Ag2CuSn [P4/mmm]; r2SCAN+rVV10; unit-cell volume: 68.07 Å³; number of formula units Z: 1; volume per atom: 17.02 Å³
YGeS [P4/nmm, No. 129]; r2SCAN+SOC; unit-cell volume (6 atoms): 125.6 Å³; volume per atom: 20.93 Å³
CaLa₈Ir₄ [I4/m, No. 87]; DFT-r2SCAN; unit-cell volume (26 atoms): 745.2 Å³
MnCu₃ [I4/mmm, No. 139]; DFT-r2SCAN; unit-cell volume: 197.6 Å³; number of formula units Z: 4
Ba₃CoC₄ [P1̄, No. 2]; PET-OMat-S (machine-learned potential); unit-cell volume: 170.9 Å³; number of formula units Z: 1; volume per atom: 21.36 Å³
Tl₂SiSe₃ [P1̄, No. 2]; r2SCAN+rVV10; unit-cell volume: 342.5 Å³; number of formula units Z: 2; volume per atom: 28.54 Å³
double perovskite Ba₂YNbO₆; DFT (LDA); unit-cell volume (40 atoms): 581.8 Å³; volume per atom: 14.54 Å³
HgMnO3 [R-3c]; DFT-r2SCAN; unit-cell volume (hexagonal axes, Z = 6): 317.1 Å³
ordered Sr₀.₇₅Ca₀.₂₅Se [Cmmm, No. 65]; DFT-PBE; unit-cell volume (16 atoms): 481.2 Å³
ordered CsTe₀.₅Se₁.₅ [Cm, No. 8]; r2SCAN+rVV10; unit-cell volume: 487.1 Å³; number of atoms in the cell: 12
Li₅Cu(PO₄)₂ [Pm, No. 6]; r2SCAN+U; unit-cell volume: 157.9 Å³; number of formula units Z: 1
LaRhGa [P6̄2m, No. 189]; MACE-MPA-0 (machine-learned potential); unit-cell volume (9 atoms): 189.4 Å³
CaHg5 [F-43m]; PET-MAD-S 1.6 (machine-learned potential); unit-cell volume: 642.1 Å³; number of formula units Z: 4
CuAu-ordered InAlAs2 [P-4m2]; DFT-HSE06; unit-cell volume (4 atoms): 102.0 Å³
Ba₂SrIn₂AsP₃ [Cm, No. 8]; PET-MAD-S 1.6 (machine-learned potential); unit-cell volume: 517.3 Å³; number of formula units Z: 2; volume per atom: 28.74 Å³
D019 WIr₃ [P6₃/mmc, No. 194]; PET-OMat-S (machine-learned potential); unit-cell volume (Z = 2): 117.6 Å³
Ag₃AsSe₃ [R3c, No. 161]; PET-OMat-S+D3(BJ) (machine-learned potential); unit-cell volume (hexagonal axes): 929.8 Å³; number of atoms in the cell: 42; volume per atom: 22.14 Å³
MoRuGe [P6̄m2, No. 187]; DFT-r2SCAN; unit-cell volume (Z = 1): 43.59 Å³
ZnTa2O6 [P42/mnm]; DFT-HSE06; unit-cell volume: 206.8 Å³; number of atoms in the cell: 18; volume per atom: 11.49 Å³
BeCd₅Se₆ [P3m1, No. 156]; DFT-HSE06; unit-cell volume (Z = 1): 325.2 Å³
Ba₂Sc₂O₅ [C2/m, No. 12]; DFT-PBEsol; unit-cell volume: 290.6 Å³; number of formula units Z: 2
CsLi3Mg3Bi2Se2 [I-4m2]; r2SCAN+rVV10; unit-cell volume (Z = 2): 586.1 Å³; volume per atom: 26.64 Å³
SrNiAgZn [R3m, No. 160]; DFT (LDA); unit-cell volume (hexagonal axes): 242.3 Å³; number of atoms in the cell: 12; volume per atom: 20.19 Å³
Hf₂ZrS₃Se₃ [Cm, No. 8]; r2SCAN+D3(BJ); unit-cell volume: 430.5 Å³; number of atoms in the cell: 18